Computed values

- SrAl₂Ge₂ (P3̄m1): DFT (r2SCAN) color coordinate L* 73, CIE 1976 a* coordinate 1, CIE 1976 b* coordinate -6, colour coordinate C* (CIELAB) 6
- Ta₂NbIn (P4/mmm): DFT (r2SCAN) color coordinate L* 79, CIE 1976 a* coordinate 0.00, CIE 1976 b* coordinate 0.00, colour coordinate C* (CIELAB) 0.00
- ScZr₄N₄ (I4/m): DFT (r2SCAN) color coordinate L* 85, CIE 1976 a* coordinate -4, CIE 1976 b* coordinate 10, colour coordinate C* (CIELAB) 10
- NiSnTe (Pca2₁): DFT (r2SCAN) color coordinate L* 82, CIE 1976 a* coordinate 1, CIE 1976 b* coordinate 0.00, colour coordinate C* (CIELAB) 1
- RbCuScSe₃ (P2₁/m): r2SCAN+rVV10 color coordinate L* 49, CIE 1976 a* coordinate -3, CIE 1976 b* coordinate -12, colour coordinate C* (CIELAB) 12
- TaNb14Sn (P4/mmm): DFT (r2SCAN) color coordinate L* 80, CIE 1976 a* coordinate 6, CIE 1976 b* coordinate 3, colour coordinate C* (CIELAB) 7
- Ca₂IrCu (Amm2): DFT (r2SCAN) color coordinate L* 76, CIE 1976 a* coordinate 1, CIE 1976 b* coordinate 7, colour coordinate C* (CIELAB) 7
- Y2Pt3AgGa4 (P-4m2): DFT (r2SCAN) color coordinate L* 79, CIE 1976 a* coordinate 5, CIE 1976 b* coordinate 8, colour coordinate C* (CIELAB) 9
- CuAuZnAl (F4̄3m): DFT (r2SCAN) color coordinate L* 84, CIE 1976 a* coordinate -1, CIE 1976 b* coordinate 0.00, colour coordinate C* (CIELAB) 1
- BiSb (bismuth antimonide) (Pmma): r2SCAN+rVV10 color coordinate L* 91, CIE 1976 a* coordinate -2, CIE 1976 b* coordinate 1, colour coordinate C* (CIELAB) 2
- Sc₅RhAl₄ (P4/mmm): DFT (r2SCAN) color coordinate L* 81, CIE 1976 a* coordinate -1, CIE 1976 b* coordinate 6, colour coordinate C* (CIELAB) 6
- Ba₃Pd₄Sn₂ (C2/m): DFT (r2SCAN) color coordinate L* 75, CIE 1976 a* coordinate -4, CIE 1976 b* coordinate 8, colour coordinate C* (CIELAB) 9
- Sc₄NiPd (F4̄3m): DFT (r2SCAN) color coordinate L* 81, CIE 1976 a* coordinate -6, CIE 1976 b* coordinate 1, colour coordinate C* (CIELAB) 7
- RuIrO4 (Cmmm): DFT (r2SCAN) color coordinate L* 57, CIE 1976 a* coordinate 20, CIE 1976 b* coordinate 12, colour coordinate C* (CIELAB) 24
- SrLaRh₅As₂ (P4/mmm): DFT (r2SCAN) color coordinate L* 79, CIE 1976 a* coordinate 1, CIE 1976 b* coordinate 9, colour coordinate C* (CIELAB) 9
- CaHfNi₂ (P4/mmm): DFT (r2SCAN) color coordinate L* 77, CIE 1976 a* coordinate -4, CIE 1976 b* coordinate 18, colour coordinate C* (CIELAB) 18
- Pd₂PtSn₄ (C2/m): DFT (r2SCAN) color coordinate L* 82, CIE 1976 a* coordinate 1, CIE 1976 b* coordinate 4, colour coordinate C* (CIELAB) 4
- ScHf₂Rh₅ (Pbam): DFT (r2SCAN) color coordinate L* 77, CIE 1976 a* coordinate 1, CIE 1976 b* coordinate 5, colour coordinate C* (CIELAB) 5
- W₅Rh₆Pt (Immm): DFT (r2SCAN) color coordinate L* 84, CIE 1976 a* coordinate -1, CIE 1976 b* coordinate 3, colour coordinate C* (CIELAB) 3
- Pt₅InAs (P4/mmm): DFT (r2SCAN) color coordinate L* 84, CIE 1976 a* coordinate -2, CIE 1976 b* coordinate 3, colour coordinate C* (CIELAB) 4
- Y₅TaRu₆ (Immm): DFT (r2SCAN) color coordinate L* 73, CIE 1976 a* coordinate 0.00, CIE 1976 b* coordinate 7, colour coordinate C* (CIELAB) 7
- CuAu₅ (Cmmm): DFT (r2SCAN) color coordinate L* 81, CIE 1976 a* coordinate 6, CIE 1976 b* coordinate 13, colour coordinate C* (CIELAB) 14
- Sr₂AgGe₂Si (Fmmm): DFT (r2SCAN) color coordinate L* 72, CIE 1976 a* coordinate -2, CIE 1976 b* coordinate -3, colour coordinate C* (CIELAB) 4
- La₄SbAsTe₂ (P2/m): r2SCAN+rVV10 color coordinate L* 61, CIE 1976 a* coordinate -3, CIE 1976 b* coordinate -2, colour coordinate C* (CIELAB) 4